{"compound": "Ge32TeSe31", "space_group": "Pm-3m", "method": "DFT-r2SCAN", "unit cell volume (64 atoms) [Å³]": 1429}
{"compound": "Ba2SrZr3O9", "space_group": "Pmm2", "method": "MACE-MPA-0 (machine-learned potential)", "unit-cell volume [Å³]": 228.5, "number of formula units Z": 1, "volume per atom [Å³]": 15.23}
{"compound": "lutetium tribromide", "space_group": "R-3", "method": "r2SCAN+D4", "volume of the unit cell (hexagonal axes, Z = 6) [Å³]": 804.2}
{"compound": "NbW2Mo2As4", "space_group": "P4/m", "method": "r2SCAN+rVV10", "cell volume [Å³]": 307.6, "number of formula units Z": 2, "volume per atom [Å³]": 17.09}